Crystal & Space group & Case & Method & Remark & Result \\
\hline
YAgSe2 & P212121, no. 19 & native Se interstitial, in the growth that favours it most & r2SCAN with HSE06 band edges & further charges may be stable & charge-state 0 formation energy (E_F at the VB maximum) 0.85 eV; charge-state -1 formation energy (E_F at the VB maximum) 2.28 eV \\
SrC2O2N2 & R3c, no. 161 & N on the O site, site 18b at 0.14 0.43 0.81, in equilibrium with the phases into which the crystal would decompose & r2SCAN with HSE06 band edges & - & charge-state -1 formation energy (E_F at the VB maximum) 3.98 eV \\